DFT results

r2SCAN, without spin-orbit coupling, averaged at 300 K, over all directions predicts that ScGaO3 (space group C2/m) has an average hole effective mass of 3.10 m₀.